[r²SCAN+rVV10 with HSE06 band edges] CrI₃ (0001) deposited on WSe₂ (0001): barrier height for holes going from CrI₃ to WSe₂ = -0.749 eV, barrier height for electrons going from WSe₂ to CrI₃ = -0.685 eV
[r²SCAN+rVV10 with dielectric-dependent hybrid r²SCAN band edges] cubic CdSe (100) deposited on InAs (100), lattice match 3: barrier height for holes going from CdSe to InAs = -0.75 eV
[r²SCAN+rVV10 with HSE06 band edges] monoclinic Ga₂O₃ (100) deposited on AuI (001): barrier height for holes going from Ga₂O₃ to AuI = -2.89 eV, barrier height for electrons going from AuI to Ga₂O₃ = -0.819 eV
[r²SCAN+rVV10 with HSE06 band edges] ZnSnSb₂ (110) deposited on cubic CdSe (110) (remark: not checked against measurements): barrier height for holes going from ZnSnSb₂ to CdSe = 1.41 eV, barrier height for electrons going from CdSe to ZnSnSb₂ = 0.38 eV
[r²SCAN+rVV10] cubic CdS (100) deposited on CuAlTe₂ (001), lattice match 3 (remark: not checked against measurements): barrier height for holes going from CdS to CuAlTe₂ = -1.69 eV, barrier height for electrons going from CuAlTe₂ to CdS = -1.74 eV
[r²SCAN+rVV10 with HSE06 band edges] Si (100) deposited on BeO (10-10): barrier height for holes going from Si to BeO = 4.77 eV, barrier height for electrons going from BeO to Si = -3.71 eV
[r²SCAN+rVV10 with HSE06 band edges] BaF₂ (110) deposited on BaCeO₃ (001): barrier height for holes going from BaF₂ to BaCeO₃ = -2.13 eV, barrier height for electrons going from BaCeO₃ to BaF₂ = 2.80 eV
[r²SCAN+rVV10] I-42d CdSnAs2(101) on I-42d ZnSnSb2(101) (remark: not checked against measurements): barrier height for holes going from CdSnAs₂ to ZnSnSb₂ = -0.58 eV, barrier height for electrons going from ZnSnSb₂ to CdSnAs₂ = -0.63 eV
[r²SCAN+rVV10 with HSE06 band edges] AlInN₂ (010) [wurtzite (10-10)] deposited on BaSe (100): barrier height for holes going from AlInN₂ to BaSe = -0.44 eV, barrier height for electrons going from BaSe to AlInN₂ = -0.59 eV
[r²SCAN+rVV10 with HSE06 band edges] BiInO₃ (010) deposited on PbZrO₃ (100): barrier height for holes going from BiInO₃ to PbZrO₃ = -1.18 eV
[r²SCAN+rVV10 with HSE06 band edges] RuTe₂ (110) deposited on K₃AuO (110): barrier height for holes going from RuTe₂ to K₃AuO = -0.10 eV, barrier height for electrons going from K₃AuO to RuTe₂ = -0.81 eV
[r²SCAN+rVV10 with HSE06 band edges] LiF (100) deposited on Ag₂SO₄ (011): barrier height for holes going from LiF to Ag₂SO₄ = -2.69 eV, barrier height for electrons going from Ag₂SO₄ to LiF = 6.00 eV
[r²SCAN+rVV10 with HSE06 band edges] MgSb₂O₆ (100) deposited on TeO₂ (101): barrier height for holes going from MgSb₂O₆ to TeO₂ = -1.77 eV, barrier height for electrons going from TeO₂ to MgSb₂O₆ = -2.62 eV
[r²SCAN+rVV10 with HSE06 band edges] AcOBr (001) deposited on cubic CdSe (100): barrier height for holes going from AcOBr to CdSe = -1.45 eV, barrier height for electrons going from CdSe to AcOBr = 2.34 eV
[r²SCAN+rVV10 with HSE06 band edges] GeS (100) deposited on Sb₂Te₃ (0001): barrier height for holes going from GeS to Sb₂Te₃ = -0.323 eV, barrier height for electrons going from Sb₂Te₃ to GeS = 1.15 eV
[r²SCAN+rVV10 with HSE06 band edges] InNbO₄ (010) deposited on Ca₂Al₂O₅ (010): barrier height for holes going from InNbO₄ to Ca₂Al₂O₅ = -0.982 eV, barrier height for electrons going from Ca₂Al₂O₅ to InNbO₄ = -1.40 eV
[r²SCAN+rVV10 with HSE06 band edges] Cccm SrGa2Te4(010) on P3121 Te(10-10): barrier height for holes going from SrGa₂Te₄ to Te = 0.01 eV, barrier height for electrons going from Te to SrGa₂Te₄ = 0.44 eV
[r²SCAN+rVV10 with HSE06 band edges] FeBO₃ (10-14) deposited on GeS (100): barrier height for holes going from FeBO₃ to GeS = -2.51 eV, barrier height for electrons going from GeS to FeBO₃ = -0.464 eV
[r²SCAN+rVV10 with HSE06 band edges] GeS (100) deposited on WS₂ (0001): barrier height for holes going from GeS to WS₂ = 0.347 eV, barrier height for electrons going from WS₂ to GeS = 0.532 eV
[r²SCAN+rVV10 with HSE06 band edges] LaGaO₃ (100) deposited on AlAs (110): barrier height for holes going from LaGaO₃ to AlAs = -3.86 eV, barrier height for electrons going from AlAs to LaGaO₃ = -0.334 eV
[r²SCAN+rVV10 with HSE06 band edges] AlGa₃N₄ (010) [wurtzite (11-20)] deposited on SiGe (110): barrier height for holes going from AlGa₃N₄ to SiGe = -2.10 eV, barrier height for electrons going from SiGe to AlGa₃N₄ = 0.63 eV
[r²SCAN+rVV10 with HSE06 band edges] AgTaF₆ (001) deposited on Sr₄As₂O (001): barrier height for holes going from AgTaF₆ to Sr₄As₂O = -4.30 eV, barrier height for electrons going from Sr₄As₂O to AgTaF₆ = -0.85 eV
[r²SCAN+rVV10 with HSE06 band edges] MgGeAs₂ (110) deposited on AgInS₂ (110) (remark: not checked against measurements): barrier height for holes going from MgGeAs₂ to AgInS₂ = 0.67 eV, barrier height for electrons going from AgInS₂ to MgGeAs₂ = 0.73 eV
[r²SCAN+rVV10 with HSE06 band edges] CaGa₂As₂ (11-20) deposited on CaB₂O₄ (101): barrier height for holes going from CaGa₂As₂ to CaB₂O₄ = 4.93 eV, barrier height for electrons going from CaB₂O₄ to CaGa₂As₂ = -1.89 eV
[HSE] MgGeP₂ (001) deposited on ZnSnP₂ (100) (remark: not checked against measurements): barrier height for holes going from MgGeP₂ to ZnSnP₂ = -0.27 eV, barrier height for electrons going from ZnSnP₂ to MgGeP₂ = 0.09 eV
[r²SCAN+rVV10 with HSE06 band edges] Te₂SO₇ (010) deposited on BAs (110): barrier height for holes going from Te₂SO₇ to BAs = -1.94 eV, barrier height for electrons going from BAs to Te₂SO₇ = 1.13 eV
[r²SCAN+rVV10 with HSE06 band edges] Im-3 IrAs3(110) on Fm-3m Mg2Sn(110): barrier height for holes going from IrAs₃ to Mg₂Sn = 0.274 eV, barrier height for electrons going from Mg₂Sn to IrAs₃ = 0.962 eV
[r²SCAN+rVV10 with HSE06 band edges] K₂MgH₄ (001) deposited on Lu₂O₃ (110): barrier height for holes going from K₂MgH₄ to Lu₂O₃ = 1.04 eV, barrier height for electrons going from Lu₂O₃ to K₂MgH₄ = -0.0715 eV
[r²SCAN+rVV10 with HSE06 band edges] YOF (0001) deposited on ZrS₃ (001): barrier height for holes going from YOF to ZrS₃ = -0.98 eV, barrier height for electrons going from ZrS₃ to YOF = 3.72 eV
[r²SCAN+rVV10 with HSE06 band edges] TiO₂ (110) (P4₂/mnm) deposited on Li₂Te (110): barrier height for holes going from TiO₂ to Li₂Te = -2.45 eV, barrier height for electrons going from Li₂Te to TiO₂ = -1.99 eV
[r²SCAN+rVV10 with HSE06 band edges] Bi₂O₂Se (101) deposited on AgCu₂PS₄ (010): barrier height for holes going from Bi₂O₂Se to AgCu₂PS₄ = 0.383 eV, barrier height for electrons going from AgCu₂PS₄ to Bi₂O₂Se = -1.16 eV
[r²SCAN+rVV10 with HSE06 band edges] KI (110) deposited on CuInSe₂ (110): barrier height for holes going from KI to CuInSe₂ = -1.69 eV, barrier height for electrons going from CuInSe₂ to KI = 2.28 eV